Task: estimate the DFT (r2SCAN) result for Cu2 Ga2 Hf1 Zr1 (Pmc21) (remark: the magnetic order is undecided).
Answer: maximum local moment m_max 0.12 Bohr magnetons, magnetisation μ0M 0.06 T, absolute spin polarisation at the Fermi level 23 % and energy advantage of parallel spin alignment over the best alternative arrangement 1 meV per magnetic atom

Task: estimate the DFT (r2SCAN) result for La4Al (I4/m).
Answer: absorption cross section per particle volume (C_abs/V) for a small sphere immersed in water, 400 to 700 nm 13 μm²/μm³ and absorption cross section per particle volume (C_abs/V) for a small sphere immersed in water, 700 to 1350 nm 3.2 μm²/μm³

Task: estimate the r2SCAN+rVV10 result for hexagonal LaBr3 (P63/m) (at 300 K).
Answer: frequency at which the normalised accumulated lattice thermal conductivity for 100 nm crystallites reaches 50% 50 cm-1 and frequency at which the normalised accumulated lattice thermal conductivity for 100 nm crystallites reaches 90% 121 cm-1

Q: What does hybrid DFT (HSE06) give for a (100) film of YHfSb (about 8 Å thick (on the ordered crystal's own axes))?
A: The density of electronic states g(E) within roughly 0.2 eV on either side of the Fermi level is 0.874 states/eV per atom.

Q: What does DFT (r2SCAN) give for a (114)-oriented surface of D023 ZrAl3 (I4/mmm) (ZrAl3-terminated, with ZrAl3 beneath)?
A: The shift of the outer Zr atoms toward the vacuum, relative to the slab midplane is -0.06 Å.

Task: estimate the DFT (r2SCAN) result for Al8 Ir1 Zr2 (P4/mmm).
Answer: nearest-neighbour Ir–Al distance 2.49 Å, nearest-neighbour spacing d(Al–Al) 2.73 Å and nearest-neighbour Zr–Al distance 2.90 Å

Task: estimate the AMSET (on r2SCAN's bands) result for Cu2CdGeSe2S2 (C2).
Answer: μe in the photovoltaic cell 1111.6 cm² V⁻¹ s⁻¹ and hole mobility in the cell 50.0 cm² V⁻¹ s⁻¹

Task: estimate the DFT (r2SCAN) result for Bi12ZnO20 sillenite (remark: the magnetic order is undecided).
Answer: maximum local moment m_max 0.12 Bohr magnetons, magnetisation μ0M 0.04 T, absolute spin polarisation at the Fermi level 56 % and energy advantage of parallel spin alignment over the best alternative arrangement 2 meV per magnetic atom